[derived from AMSET without the carriers' screening of phonons (r2SCAN's bands fitted to HSE06's, with spin-orbit coupling), and from the phonons' Boltzmann equation (r2SCAN)] Ag2ZnO2 [No. 15]: n-type zT_max at 900 K with κ_lat extrapolated from 300 K = 0.5